monoclinic PtPdGeSi [Pm, monoclinic]; PET-OMAD-S (machine-learned potential); unit-cell volume: 122.8 Å³; number of atoms in the cell: 8
Hg4ZnSe4Te [Imm2]; PET-OMAD-S (machine-learned potential); cell volume V: 571.7 Å³; number of formula units Z: 2; volume per atom: 28.59 Å³
IrO2 [P42/mnm]; DFT-PBE; cell volume V: 64.87 Å³; number of formula units Z: 2
orthorhombic lead chloroiodide [Pnma, orthorhombic]; r2SCAN+rVV10; unit cell volume: 361.6 Å³; number of formula units Z: 4
trigonal NiCuAl₃ [P3m1, trigonal]; DFT-PBEsol; volume of the unit cell: 69.70 Å³; number of formula units Z: 1
tetragonal BaCu₂As₂ [I4/mmm, tetragonal]; r2SCAN+D3(BJ); cell volume V: 202.5 Å³; number of formula units Z: 2
triclinic GaGe₂Br₇ [P1̄, triclinic]; r2SCAN+D4; unit cell volume: 651.6 Å³; number of atoms in the cell: 20; volume per atom: 32.58 Å³
rhombohedral In₄Al₄PAs₇ [R3m, rhombohedral]; hybrid DFT (HSE06); cell volume V (hexagonal axes, 48 atoms): 1213 Å³
defect chalcopyrite ZnGa2Se4 [I-4]; r2SCANh; unit cell volume (Z = 2): 338.0 Å³
KBiSe2 [R-3m]; DFT (r2SCAN); cell volume V (hexagonal axes, 12 atoms): 366.8 Å³; volume per atom: 30.57 Å³
monoclinic PdNi₃Ge₄ [Pm, monoclinic]; PET-OMat-S (machine-learned potential); unit cell volume: 115.3 Å³; number of atoms in the cell: 8
monoclinic LiBi(CO₃)₂ [C2, monoclinic]; hybrid DFT (HSE06); unit cell volume: 240.8 Å³; number of atoms in the cell: 20
cubic YTiAl₄ [F4̄3m, cubic]; N12; unit cell volume (Z = 4): 429.1 Å³
monoclinic NbW₂SnSi₅ [Cm, monoclinic]; DFT (r2SCAN); unit cell volume (Z = 2): 266.6 Å³; volume per atom: 14.81 Å³
NpSn3 [P4/mmm]; DFT-PBEsol; unit cell volume: 95.34 Å³; number of atoms in the cell: 4
trigonal InGaGe₂Te₆ [P312, trigonal]; SCAN+rVV10; unit cell volume: 309.4 Å³; number of formula units Z: 1
tetragonal CdHgS₂ [P4̄m2, tetragonal]; PBEsol+D3(BJ); unit-cell volume: 97.57 Å³; number of atoms in the cell: 4
orthorhombic CsLiZn₂Se₃ [P222₁, orthorhombic]; DFT (r2SCAN); unit cell volume (Z = 2): 350.8 Å³; volume per atom: 25.06 Å³
hexagonal AgAl₃ [P6̄m2, hexagonal]; DFT (LDA); conventional cell volume (4 atoms): 63.41 Å³
tetragonal Ti₆ZnSn [P4/mmm, tetragonal]; DFT (r2SCAN); unit-cell volume: 271.7 Å³; number of atoms in the cell: 16
orthorhombic Cu₂InSbS₄ [Cmc2₁, orthorhombic]; r2SCAN+rVV10; unit cell volume (Z = 4): 682.9 Å³; volume per atom: 21.34 Å³
monoclinic SrClI [C2/m, monoclinic]; r2SCAN+rVV10; volume of the conventional unit cell (Z = 4): 433.7 Å³
rhombohedral Hg₇Se₅Te₂ [R3̄m, rhombohedral]; DFT-PBEsol; volume of the conventional unit cell (hexagonal axes, 42 atoms): 1008 Å³
Fe2P-type Pt₂Ge; DFT (r2SCAN); cell volume V: 139.3 Å³; number of formula units Z: 3
orthorhombic Sc₄Sb₃Se [Pmm2, orthorhombic]; SevenNet-l3i5 (machine-learned potential); cell volume: 197.6 Å³; number of atoms in the cell: 8; volume per atom: 24.69 Å³
cubic indium mononitride [F4̄3m, cubic]; SOGGA11; unit-cell volume: 126.0 Å³; number of formula units Z: 4
rhombohedral MgB₂SnO₆ [R3̄, rhombohedral]; SevenNet-l3i5 (machine-learned potential); conventional cell volume (hexagonal axes): 298.7 Å³; number of atoms in the cell: 30
Al5P3As2 [R3m]; DFT (LDA); cell volume V (hexagonal axes): 627.1 Å³; number of formula units Z: 3
trigonal ScGaO [P3̄, trigonal]; DFT (r2SCAN); unit cell volume (Z = 24): 1038 Å³
cubic Ba₄HfSn₃O₁₂ [Im3̄m, cubic]; DFT (r2SCAN); volume of the conventional unit cell: 568.4 Å³; number of formula units Z: 2
rhombohedral Ge₅Si₉ [R3m, rhombohedral]; MACE-MPA-0 (machine-learned potential); unit-cell volume (hexagonal axes, Z = 3): 896.2 Å³
orthorhombic ScHf₂Sb [Cmcm, orthorhombic]; r2SCAN+rVV10; unit-cell volume: 363.2 Å³; number of formula units Z: 4